DFT results

## m-B3Ni4
r2SCAN results
S_vib(50 K): 4.9 J/(mol K)
S_vib(100 K): 28.0 J/(mol K)
S_vib(200 K): 84.0 J/(mol K)
S_vib(298 K): 132.3 J/(mol K)
S_vib(600 K): 238.0 J/(mol K)
S_vib(1000 K): 323.4 J/(mol K)
measured: B3Ni4 (phase not stated): standard entropy 114.7 J/(mol K) (298 K)

## Ga3IrNb12 (Pmmm)
r2SCAN results
energy above hull (E_hull): 17 meV/atom
crystal binding energy relative to isolated atoms: 6.12 eV per atom
density of states at the Fermi energy: 0.96 per eV per atom
bare electronic specific heat coefficient γ: 36.3 mJ/(mol K²)
ρ_calc: 9.18 g cm⁻³
ΔEf with SOC: -0.320 eV per atom

## Al3Ga3Zn (P63/m)
r2SCAN results
energy above hull (E_hull): 137 meV/atom
crystal binding energy relative to isolated atoms: 2.83 eV per atom
density of states at the Fermi energy: 0.37 per eV per atom
bare electronic specific heat coefficient γ: 6.02 mJ/(mol K²)
ρ_calc: 5.09 g cm⁻³

## Co2GeZn2 (P-3m1)
r2SCAN results
energy above hull (E_hull): 120 meV/atom
crystal binding energy relative to isolated atoms: 3.22 eV per atom
density of states at the Fermi energy: 0.68 per eV per atom
bare electronic specific heat coefficient γ: 7.95 mJ/(mol K²)
ρ_calc: 7.89 g cm⁻³

## Ag4Cu2Y3 (C2/m)
r2SCAN results
energy above hull (E_hull): 65 meV/atom
crystal binding energy relative to isolated atoms: 3.74 eV per atom
density of states at the Fermi energy: 0.67 per eV per atom
bare electronic specific heat coefficient γ: 14.22 mJ/(mol K²)
ρ_calc: 7.36 g cm⁻³

## melt-quenched amorphous SiB1.5 (ρ = 2.282 g/cm³)
r²SCAN+rVV10 results
remark: a learned potential made the glass
S_vib at room temperature: 1.58 k_B per atom
zero-point energy per atom: 91.1 meV/atom

## Y2Ru2Sn (C2/c)
r2SCAN results
energy above hull (E_hull): 20 meV/atom
crystal binding energy relative to isolated atoms: 5.35 eV per atom
density of states at the Fermi energy: 0.28 per eV per atom
bare electronic specific heat coefficient γ: 3.25 mJ/(mol K²)
ρ_calc: 7.68 g cm⁻³
ΔEf with SOC: -0.529 eV per atom

## Nb3Ta3Ti (P21/m)
r2SCAN results
energy above hull (E_hull): 29 meV/atom
crystal binding energy relative to isolated atoms: 6.81 eV per atom
density of states at the Fermi energy: 1.46 per eV per atom
bare electronic specific heat coefficient γ: 24.01 mJ/(mol K²)
ρ_calc: 11.53 g cm⁻³
ΔEf with SOC: 0.021 eV per atom

## GaIrLiNi (F-43m)
PBEsol+DMFT results
Sommerfeld coefficient γ: 4.128 mJ/(mol K²)

## SbSe2 (C2/m)
r²SCAN+rVV10 results
S_vib(50 K): 23.1 J/(mol K)
S_vib(100 K): 55.5 J/(mol K)
S_vib(200 K): 99.9 J/(mol K)
S_vib(298 K): 128.4 J/(mol K)
S_vib(600 K): 179.7 J/(mol K)
S_vib(1000 K): 217.5 J/(mol K)

## chalcopyrite cadmium tin diarsenide (CdSnAs2)
PBEsol results
isobaric heat capacity Cp at room temperature: 95.48 J/(mol K)
entropy at 298.15 K: 160.96 J/(mol K)
measured: heat capacity 97.6 J/(mol K), standard entropy 173.3 J/(mol K)

## RhSn (P63/mmc)
PBEsol+DMFT results
Sommerfeld coefficient γ: 1.660 mJ/(mol K²)

## AlCrPd6 (Cmmm)
r2SCAN results
energy above hull (E_hull): 28 meV/atom
crystal binding energy relative to isolated atoms: 4.34 eV per atom
density of states at the Fermi energy: 0.70 per eV per atom
bare electronic specific heat coefficient γ: 13.28 mJ/(mol K²)
ρ_calc: 10.16 g cm⁻³

## Ag2HgSnSe2S2 (C2)
r²SCAN+rVV10 results
heat capacity Cv at 50 K: 90.4 J/(mol K)
heat capacity Cv at 100 K: 140.8 J/(mol K)
heat capacity Cv at 200 K: 178.4 J/(mol K)
heat capacity Cv at 298 K: 189.6 J/(mol K)
heat capacity Cv at 600 K: 196.8 J/(mol K)
heat capacity Cv at 1000 K: 198.4 J/(mol K)

## InRu5Ti4 (P4/mmm)
r2SCAN results
energy above hull (E_hull): 0.0 meV/atom
crystal binding energy relative to isolated atoms: 5.97 eV per atom
density of states at the Fermi energy: 0.23 per eV per atom
bare electronic specific heat coefficient γ: 5.4 mJ/(mol K²)
ρ_calc: 9.09 g cm⁻³

## Ba3Sn5 (Fdd2)
r2SCAN results
energy above hull (E_hull): 56 meV/atom
crystal binding energy relative to isolated atoms: 3.48 eV per atom
density of states at the Fermi energy: 0.31 per eV per atom
bare electronic specific heat coefficient γ: 5.84 mJ/(mol K²)
ρ_calc: 5.50 g cm⁻³
ΔEf with SOC: -0.682 eV per atom

## SiTaTi (P4/nmm)
PBEsol+DMFT results
Sommerfeld coefficient γ: 4.479 mJ/(mol K²)

## AsBiIn2 (P-4m2)
r²SCAN+rVV10 results
energy above hull (E_hull): 45 meV/atom
crystal binding energy relative to isolated atoms: 2.88 eV per atom
density of states at the Fermi energy: 0.008 per eV per atom
bare electronic specific heat coefficient γ: 0.08 mJ/(mol K²)
ρ_calc: 6.51 g cm⁻³
ΔEf with SOC: -0.148 eV per atom

## defect chalcopyrite zinc gallium telluride (ZnGa2Te4)
r²SCAN+rVV10 results
heat capacity Cv at 50 K: 75.6 J/(mol K)
heat capacity Cv at 100 K: 128.8 J/(mol K)
heat capacity Cv at 200 K: 160.3 J/(mol K)
heat capacity Cv at 298 K: 168.0 J/(mol K)
heat capacity Cv at 600 K: 172.9 J/(mol K)
heat capacity Cv at 1000 K: 174.3 J/(mol K)
measured: ZnGa2Te4 (phase not stated): heat capacity 174.8 J/(mol K) (300 K, smoothed values)

## CoF4Ni (Cmmm)
r²SCAN+U results
heat capacity Cv at 50 K: 18.6 J/(mol K)
heat capacity Cv at 100 K: 57.0 J/(mol K)
heat capacity Cv at 200 K: 106.2 J/(mol K)
heat capacity Cv at 298 K: 126.0 J/(mol K)
heat capacity Cv at 600 K: 143.4 J/(mol K)
heat capacity Cv at 1000 K: 147.0 J/(mol K)

## melt-quenched amorphous Hf21.6Ti6.9La5.8O65.7
r²SCAN+rVV10 results
remark: a learned potential made the glass
S_vib at room temperature: 2.49 k_B per atom
zero-point energy per atom: 66.4 meV/atom

## F3O2V2 (P-1)
r²SCAN+U results
heat capacity Cv at 50 K: 11.9 J/(mol K)
heat capacity Cv at 100 K: 48.3 J/(mol K)
heat capacity Cv at 200 K: 107.1 J/(mol K)
heat capacity Cv at 298 K: 135.8 J/(mol K)
heat capacity Cv at 600 K: 163.1 J/(mol K)
heat capacity Cv at 1000 K: 170.1 J/(mol K)

## Sr2PdAu7 (P-4m2)
r2SCAN results
energy above hull (E_hull): 65 meV/atom
crystal binding energy relative to isolated atoms: 3.67 eV per atom
density of states at the Fermi energy: 0.20 per eV per atom
bare electronic specific heat coefficient γ: 4.8 mJ/(mol K²)
ρ_calc: 12.52 g cm⁻³
ΔEf with SOC: -0.509 eV per atom

## CuNi4 (I4/m)
r2SCAN results
energy above hull (E_hull): 35 meV/atom
crystal binding energy relative to isolated atoms: 4.47 eV per atom
density of states at the Fermi energy: 0.94 per eV per atom
bare electronic specific heat coefficient γ: 11.10 mJ/(mol K²)
ρ_calc: 9.28 g cm⁻³